Calculated properties

hexagonal FeGe (P6/mmm) was studied in revTPSS, where its volume of the conventional unit cell (Z = 3) equals 83.04 Å³.

Mo$_{2}$SrO$_{4}$ (P2/c) was studied in r2SCAN+U, where its volume of the unit cell equals 201.5 Å³ and its number of atoms in the cell equals 14.

Within r2SCAN+rVV10, Ta3RhH (P42/mmc) is found to have a unit cell volume of 140.3 Å³ and a number of formula units Z of 2.

CaKClBr$_{2}$ (Cmcm) was studied in r2SCAN meta-GGA, where its cell volume equals 613.4 Å³ and its number of atoms in the cell equals 20.

AlZnPd$_{2}$ (P4/mmm) was studied in r2SCAN meta-GGA, where its cell volume equals 56.24 Å³, its number of formula units Z equals 1 and its volume per atom equals 14.06 Å³.

Within r2SCAN+rVV10, Au$_{2}$Ni$_{2}$Se$_{5}$ (R$\bar{3}$m) is found to have a unit-cell volume (hexagonal axes, 27 atoms) of 526.5 Å³.

Within TM, PtCr$_{2}$WN (P4/mmm) is found to have a volume of the unit cell (Z = 1) of 61.24 Å³.

Within r2SCAN+U, MnF3 (Pnma) is found to have a volume of the conventional unit cell (Z = 4) of 209.1 Å³ and a volume per atom of 13.07 Å³.

Within DFT (PBEsol), rock-salt TiN (Fm-3m) is found to have a unit cell volume of 74.82 Å³ and a number of atoms in the cell of 8.

Within DFT-LDA, PdCs$_{2}$H$_{6}$ (Fm$\bar{3}$m) is found to have a unit cell volume of 654.9 Å³, a number of atoms in the cell of 36 and a volume per atom of 18.19 Å³.

Within r2SCAN meta-GGA, Ta$_{6}$InC$_{3}$Se$_{6}$ (P$\bar{3}$1m) is found to have a unit cell volume of 318.2 Å³, a number of formula units Z of 1 and a volume per atom of 19.89 Å³.

Within DFT (PBEsol), B$_{5}$P$_{2}$As$_{2}$Sb (R3m) is found to have a conventional cell volume (hexagonal axes, Z = 3) of 406.6 Å³.

Within r2SCAN+rVV10, ZrTi$_{5}$ (P$\bar{6}$2m) is found to have a volume of the unit cell of 109.1 Å³ and a number of formula units Z of 1.

Within OFR2, MAX-phase V$_{2}$GeC is found to have a cell volume V of 93.12 Å³ and a number of formula units Z of 2.

Within HSE06 hybrid DFT, NbZrAs$_{2}$ (P$\bar{6}$m2) is found to have a unit cell volume of 151.7 Å³, a number of atoms in the cell of 8 and a volume per atom of 18.97 Å³.

Al$_{9}$ZnMnMo (P$\bar{6}$m2) was studied in DFT (PBE), where its unit cell volume equals 192.9 Å³ and its number of formula units Z equals 1.